First-principles data

At the DFT-HSE06 level, CsLiAg2Br4 in I222 (remark: doubtful: two programs disagree under PBEsol) shows a cell volume of 548.0 Å³, a number of formula units Z of 2 and a volume per atom of 34.25 Å³.

At the r²SCAN-L level, C9Ge2Mg4Mo6Ta6 in C2/m, #12 shows a cell volume (Z = 2) of 736.0 Å³.